At the B1WC level, tavorite-type HFeSO5 (remark: not the ground state) shows a calculated widest gap near the Fermi level of 2.181 eV, a calculated gap between filled and empty levels of 2.181 eV and a largest spin moment on one atom of 4.240 μB. Experimentally, HFeSO5 (Pnma) has an ordered moment of 4.55 μB (for Fe, 4.2 K, neutron powder diffraction).